Calculations on Zn4RuTi3 [No. 123] with MACE-MPA-0 (machine-learned potential) yield a C44 of 56.75 GPa, a Poisson's ratio (Voigt–Reuss–Hill average) of 0.300, a longitudinal wave velocity of the polycrystalline aggregate of 4.903 km/s, a transverse elastic wave velocity in the polycrystal of 2.623 km/s and a Debye temperature derived from elastic moduli of 351.9 K. With PET-OMAD-S (machine-learned potential), we obtain for Ga3CuAs2Se2 [No. 115] a C44 of 42.35 GPa, a Poisson's ratio (Voigt–Reuss–Hill average) of 0.293, a longitudinal wave velocity of the polycrystalline aggregate of 4.408 km/s, a transverse elastic wave velocity in the polycrystal of 2.383 km/s and a Debye temperature derived from elastic moduli of 282.2 K. With PET-OMAD-S (machine-learned potential), we obtain for MgKCsSe2 [No. 119] a C44 of 1.34 GPa, a Poisson's ratio (Voigt–Reuss–Hill average) of 0.369, a longitudinal wave velocity of the polycrystalline aggregate of 2.430 km/s, a transverse elastic wave velocity in the polycrystal of 1.107 km/s and a Debye temperature derived from elastic moduli of 114.9 K. Calculations on Ga4CdP4Se [No. 160] with PET-OMAD-S (machine-learned potential) yield a C44 of 33.38 GPa, a Poisson's ratio (Voigt–Reuss–Hill average) of 0.273, a longitudinal wave velocity of the polycrystalline aggregate of 5.177 km/s, a transverse elastic wave velocity in the polycrystal of 2.895 km/s and a Debye temperature derived from elastic moduli of 345.3 K. Calculations on SrAg2SeTe [P3m1] with PET-OMAD-S (machine-learned potential) yield a C44 of 3.86 GPa, a Poisson's ratio (Voigt–Reuss–Hill average) of 0.402, a longitudinal wave velocity of the polycrystalline aggregate of 3.071 km/s, a transverse elastic wave velocity in the polycrystal of 1.244 km/s and a Debye temperature derived from elastic moduli of 141.7 K. With SevenNet-l3i5 (machine-learned potential), we obtain for Ga4Al3P3Sb4 [R3m] a C44 of 24.66 GPa, a Poisson's ratio (Voigt–Reuss–Hill average) of 0.292, an empirical Vickers hardness estimate of 3.939 GPa, a longitudinal wave velocity of the polycrystalline aggregate of 4.520 km/s, a transverse elastic wave velocity in the polycrystal of 2.451 km/s and a Debye temperature derived from elastic moduli of 276.0 K. Calculations on chalcopyrite lithium indium ditelluride [No. 122] with PET-OMAD-S+D3(BJ) (machine-learned potential) yield a C44 of 13.81 GPa, a Poisson's ratio (Voigt–Reuss–Hill average) of 0.345, a longitudinal wave velocity of the polycrystalline aggregate of 2.878 km/s, a transverse elastic wave velocity in the polycrystal of 1.398 km/s and a Debye temperature derived from elastic moduli of 149.3 K. Calculations on Ta5Hf2 [I4/mmm] with PET-OMAD-S (machine-learned potential) yield a C44 of 35.74 GPa, a Poisson's ratio (Voigt–Reuss–Hill average) of 0.403, a longitudinal wave velocity of the polycrystalline aggregate of 3.275 km/s, a transverse elastic wave velocity in the polycrystal of 1.321 km/s and a Debye temperature derived from elastic moduli of 167.7 K.